Computed values

Ir$_3$Rh in I4/mmm, tetragonal
functional: r2SCAN
shear modulus: 220 GPa
Young's modulus: 547 GPa

tantalum(IV) oxide (TaO$_2$) in I4$_1$/a, tetragonal
functional: r2SCAN
bulk modulus: 264 GPa

Al (110) contact to single-layer PdSe$_2$
functional: r2SCAN+rVV10 with HSE06 band edges
remark: the sheet didn't stay whole; this method failed a lab check: a barrier's change between two contacts, against spectra
electron barrier: 0.799 eV
hole barrier: 1.446 eV

GdBi3Cr4O12 in Pm
functional: r2SCAN+U
energy above hull: 17 meV/atom
density: 8.51 g/cm³
formation energy with spin-orbit coupling: -2.105 eV/atom